First-principles data

Crystal	Space group	Theory	Remark	Result
MnAg$_{2}$TeO$_{6}$	No. 163	HSE06+D3	the magnetic order is undecided	total magnetic moment per formula unit 0.00 μB
Al$_{2}$C$_{3}$N$_{6}$	No. 167	r2SCAN meta-GGA	-	net magnetic moment 0.00 μB/formula unit
YCrO3	Pnma	r2SCAN+rVV10	not the ground state	net moment 3.0 μB/formula unit
PdSc$_{15}$Ge$_{32}$	No. 8	r2SCAN meta-GGA	-	total magnetic moment 0.00 μB/formula unit
C$_{3}$N$_{3}$F$_{3}$	No. 15	r2SCAN+D4	-	total magnetic moment per formula unit 0.00 μB
InMn$_{2}$CuS$_{4}$	No. 6	r2SCAN meta-GGA	-	net magnetic moment 0.00 μB/formula unit
Al$_{3}$Co$_{5}$W$_{2}$	No. 87	r2SCAN meta-GGA	-	magnetic moment 6.0 μB/formula unit
cobalt pyrovanadate (Co$_{2}$V$_{2}$O$_{7}$)	No. 14	r2SCAN+U	-	net magnetic moment 0.00 μB per formula unit
CoFe4Te4	Pmm2	r2SCAN meta-GGA	-	magnetic moment per formula unit 0.00 μB
ReTa$_{3}$Zr$_{2}$	No. 194	r2SCAN meta-GGA	-	magnetic moment per formula unit 0.00 μB
IrTc$_{2}$TaHf$_{2}$	No. 123	DFT (PBEsol)	-	total magnetic moment 0.00 μB/formula unit
CoZnO$_{2}$	No. 26	r2SCAN+U	-	total magnetic moment 0.00 μB per formula unit